[HSE] MgCdZn5Te7 (R3m): cell volume V (hexagonal axes) = 1282 Å³, number of formula units Z = 3
[GGA-PBE] TlCuZrS3 (Cmcm): cell volume V = 530.6 Å³, number of formula units Z = 4
[PET-OMAD-S (machine-learned potential)] MgLa2Al (Fm-3m): cell volume V (Z = 4) = 441.4 Å³
[r²SCAN] Ca2Fe2Co3C4 (Fmmm): cell volume V (44 atoms) = 464.2 Å³, volume per atom = 10.55 Å³
[r2SCAN+rVV10] ScB3S6 (Pa-3): cell volume V = 1295 Å³, number of formula units Z = 8
[r2SCAN+U+rVV10] CoWO3(SeO4) (Cm): cell volume V (Z = 2) = 275.4 Å³
[r²SCAN] CaPb3 (Pm-3m): cell volume V = 119.1 Å³, number of formula units Z = 1
[PET-OMat-S+D3(BJ) (machine-learned potential)] LuAgSeTe (R3m): cell volume V (hexagonal axes, Z = 3) = 297.2 Å³
[PET-MAD-S 1.6 (machine-learned potential)] Li6UO6 (R-3m): cell volume V (hexagonal axes, Z = 3) = 447.5 Å³
[HSE06+D3] Cu2BeGeTe4 (I-4): cell volume V = 390.4 Å³, number of atoms in the cell = 16
[SevenNet-l3i5 (machine-learned potential)] Cu2FeTiSe4 (I-42m): cell volume V (Z = 2) = 357.6 Å³, volume per atom = 22.35 Å³
[r2SCAN+rVV10] SrPbMnO4 (I4mm): cell volume V = 180.0 Å³, number of atoms in the cell = 14, volume per atom = 12.86 Å³
[SCAN+rVV10] C22H14 (P-1): cell volume V (Z = 2) = 637.4 Å³
[GGA-PBE] Lu2MnGa8 (P4/mmm): cell volume V (11 atoms) = 199.4 Å³
[SevenNet-0 (machine-learned potential)] TiCrCN (R3m) (remark: not the ground state): cell volume V (hexagonal axes) = 109.4 Å³, number of atoms in the cell = 12
[r2SCAN+U] Sr2NpO5 (C2/c): cell volume V (32 atoms) = 513.9 Å³